Simulation summary

* TiAu4 (I4/m), (101) surface, 6.7 Å film: PBEsol+DMFT Sommerfeld coefficient γ 11.410 mJ/(mol K²)
* Ti₂Ag₃ (I4/mmm): PBEsol+DMFT Sommerfeld coefficient γ 26.235 mJ/(mol K²)
* Hf3Ti3GaSb2 (P-62m): DFT-r2SCAN ΔE_hull 0.0 meV atom⁻¹, cohesive energy E_c 5.17 eV per atom, electronic DOS g(E_F) 0.27 per eV per atom, band value of the electronic specific heat coefficient 5.76 mJ/(mol K²), mass per unit volume 9.41 g/cm^3, spin-orbit-corrected formation energy per atom -0.609 eV per atom
* Mn₃(PO₄)₂ (P2₁/c): r²SCAN+U C_V at 50 K 38 J/(mol K), C_V at 100 K 99 J/(mol K), C_V at 200 K 177 J/(mol K), C_V at 298 K 222 J/(mol K), C_V at 600 K 285 J/(mol K), C_V at 1000 K 308 J/(mol K)
* Sc₅InGa₆ (Immm): DFT-r2SCAN ΔE_hull 110 meV atom⁻¹, cohesive energy E_c 3.84 eV per atom, electronic DOS g(E_F) 0.42 per eV per atom, band value of the electronic specific heat coefficient 11.9 mJ/(mol K²), mass per unit volume 5.55 g/cm^3
* Ca₆RhPt (Amm2): r²SCAN+rVV10 ΔE_hull 13 meV atom⁻¹, cohesive energy E_c 3.59 eV per atom, electronic DOS g(E_F) 0.54 per eV per atom, band value of the electronic specific heat coefficient 10.16 mJ/(mol K²), mass per unit volume 3.74 g/cm^3, spin-orbit-corrected formation energy per atom -0.420 eV per atom
* Hf3Al2 (P42/mnm): DFT-r2SCAN ΔE_hull 37 meV atom⁻¹, cohesive energy E_c 5.63 eV per atom, electronic DOS g(E_F) 0.92 per eV per atom, band value of the electronic specific heat coefficient 10.90 mJ/(mol K²), mass per unit volume 10 g/cm^3, spin-orbit-corrected formation energy per atom -0.382 eV per atom; vs observed: density 9.941 g/cm³ (X-ray)
* CoNiCu3 (Imm2): PBEsol+DMFT Sommerfeld coefficient γ 53.75 mJ/(mol K²)
* Au₆CuPdIn₂ (P3m1), 1/1 SL: PBEsol+DMFT Sommerfeld coefficient γ 7.80 mJ/(mol K²)
* RuNiCu₅Al (Pmm2), at 8 gigapascals: PBEsol+DMFT Sommerfeld coefficient γ 19.720 mJ/(mol K²)
* Péligot's salt (KCrO₃Cl): DFT-r2SCAN C_V at 50 K 46.8 J/(mol K), C_V at 100 K 76.2 J/(mol K), C_V at 200 K 103.8 J/(mol K), C_V at 298 K 118.2 J/(mol K), C_V at 600 K 137.4 J/(mol K), C_V at 1000 K 144.6 J/(mol K)
* anti-CdI2-type Ti₂O, uniaxial [11̄00] strain of -2%: PBEsol+DMFT Sommerfeld coefficient γ 3.156 mJ/(mol K²)
* K₃Cu₂PuCl₉ (C2/m): r²SCAN+rVV10 ΔE_hull 58 meV atom⁻¹, cohesive energy E_c 3.58 eV per atom, electronic DOS g(E_F) 0.23 per eV per atom, band value of the electronic specific heat coefficient 8.2 mJ/(mol K²), mass per unit volume 3.48 g/cm^3, spin-orbit-corrected formation energy per atom -1.811 eV per atom
* KCu₃Cl₆ (C2/m): r²SCAN+U ΔE_hull 49 meV atom⁻¹, electronic DOS g(E_F) 0.23 per eV per atom, band value of the electronic specific heat coefficient 5.4 mJ/(mol K²), mass per unit volume 3.28 g/cm^3
* alpha-Bi2O3 (P21/c): DFT-r2SCAN S_vib at 50 K 21.0 J/(mol K), S_vib at 100 K 53.0 J/(mol K), S_vib at 200 K 106.0 J/(mol K), S_vib at 298 K 146.0 J/(mol K), S_vib at 600 K 226.5 J/(mol K), S_vib at 1000 K 288.5 J/(mol K); vs observed: standard entropy 151.5 J/(mol K) (298.15 K)
* Zr₂V₂C₃N (C2/m): PBEsol+DMFT Sommerfeld coefficient γ 7.648 mJ/(mol K²)
* Sc₄Pd₃Au (R3̄m): DFT-r2SCAN ΔE_hull 5 meV atom⁻¹, cohesive energy E_c 4.87 eV per atom, electronic DOS g(E_F) 0.62 per eV per atom, band value of the electronic specific heat coefficient 11.60 mJ/(mol K²), mass per unit volume 7.91 g/cm^3, spin-orbit-corrected formation energy per atom -0.897 eV per atom
* BiSbTe (Pnma): r²SCAN+rVV10 ΔE_hull 64 meV atom⁻¹, cohesive energy E_c 2.70 eV per atom, electronic DOS g(E_F) 0.019 per eV per atom, band value of the electronic specific heat coefficient 0.12 mJ/(mol K²), mass per unit volume 7.67 g/cm^3, spin-orbit-corrected formation energy per atom -0.055 eV per atom
* K₂TeCl₅ (Cmcm): r²SCAN+rVV10 ΔE_hull 119 meV atom⁻¹, cohesive energy E_c 2.82 eV per atom, electronic DOS g(E_F) 0.08 per eV per atom, band value of the electronic specific heat coefficient 1.44 mJ/(mol K²), mass per unit volume 2.22 g/cm^3, spin-orbit-corrected formation energy per atom -1.451 eV per atom
* La₃Ru₂Ga₃ (C2/m): DFT-r2SCAN ΔE_hull 67 meV atom⁻¹, cohesive energy E_c 4.68 eV per atom, electronic DOS g(E_F) 0.53 per eV per atom, band value of the electronic specific heat coefficient 9.92 mJ/(mol K²), mass per unit volume 7.33 g/cm^3
* ScNb₂B₆ (P6/mmm): DFT-r2SCAN lowest ω_opt(Γ) (< 0 if imaginary) 228.7 1/cm, average linear thermal expansion coefficient at room temperature 5.340 ppm/K, overall Grueneisen parameter (T = 300 K) 1.518, C_p(300 K) 142.38 J/(mol K), entropy at 298.15 K 102.69 J/(mol K)
* LaY₂Ga (P4/mmm): DFT-r2SCAN ΔE_hull 73 meV atom⁻¹, cohesive energy E_c 4.09 eV per atom, electronic DOS g(E_F) 0.55 per eV per atom, band value of the electronic specific heat coefficient 5.20 mJ/(mol K²), mass per unit volume 5.54 g/cm^3
* BaRuP (101) (P4/nmm), 14.9 Å slab: PBEsol+DMFT Sommerfeld coefficient γ 5.055 mJ/(mol K²)
* BaCaVO(PO₄)₂ (P2₁/c): r²SCAN+U C_V at 50 K 43 J/(mol K), C_V at 100 K 108 J/(mol K), C_V at 200 K 189 J/(mol K), C_V at 298 K 238 J/(mol K), C_V at 600 K 307 J/(mol K), C_V at 1000 K 332 J/(mol K)
* amorphous InSnGaOx (In:Sn:Ga = 54:32:14): r²SCAN+rVV10 (remark: a learned potential made the glass) vibrational entropy at 300 K 2.53 k_B per atom, phonon zero-point energy 64.7 meV atom⁻¹
* Sc4CoIr2Zn (R-3m): DFT-r2SCAN ΔE_hull 8 meV atom⁻¹, cohesive energy E_c 5.34 eV per atom, electronic DOS g(E_F) 0.38 per eV per atom, band value of the electronic specific heat coefficient 7.20 mJ/(mol K²), mass per unit volume 8.52 g/cm^3, spin-orbit-corrected formation energy per atom -0.763 eV per atom
* CaLa₂BiN (P4/mmm): r²SCAN+rVV10 ΔE_hull 72 meV atom⁻¹, cohesive energy E_c 4.76 eV per atom, electronic DOS g(E_F) 0.64 per eV per atom, band value of the electronic specific heat coefficient 7.55 mJ/(mol K²), mass per unit volume 7.04 g/cm^3, spin-orbit-corrected formation energy per atom -1.141 eV per atom
* Hf2FeN (P63/mmc): PBEsol+DMFT Sommerfeld coefficient γ 9.304 mJ/(mol K²)
* Ba₆RhI₃Br₂ (C2/m): r²SCAN+rVV10 ΔE_hull 26 meV atom⁻¹, cohesive energy E_c 3.71 eV per atom, electronic DOS g(E_F) 0.25 per eV per atom, band value of the electronic specific heat coefficient 7.1 mJ/(mol K²), mass per unit volume 5.06 g/cm^3, spin-orbit-corrected formation energy per atom -1.489 eV per atom
* Ba2CaSeO6 (Fm-3m): DFT-r2SCAN S_vib at 50 K 15 J/(mol K), S_vib at 100 K 58 J/(mol K), S_vib at 200 K 145 J/(mol K), S_vib at 298 K 217 J/(mol K), S_vib at 600 K 369 J/(mol K), S_vib at 1000 K 491 J/(mol K)
* Na2Zn2O3 (P43212): DFT-r2SCAN C_V at 50 K 27.3 J/(mol K), C_V at 100 K 73.5 J/(mol K), C_V at 200 K 126.0 J/(mol K), C_V at 298 K 147.7 J/(mol K), C_V at 600 K 166.6 J/(mol K), C_V at 1000 K 171.5 J/(mol K)
* SrY₂Pd₃ (P4/mmm): DFT-r2SCAN ΔE_hull 23 meV atom⁻¹, cohesive energy E_c 4.52 eV per atom, electronic DOS g(E_F) 0.56 per eV per atom, band value of the electronic specific heat coefficient 7.86 mJ/(mol K²), mass per unit volume 7.09 g/cm^3